When LiBaSb [P4/nmm] is calculated with HSEsol, the magnetic moment is 0.00 μB/formula unit.
When W2ReRh3 [P21/m] is calculated with r²SCAN, the magnetic moment is 0.00 μB/formula unit.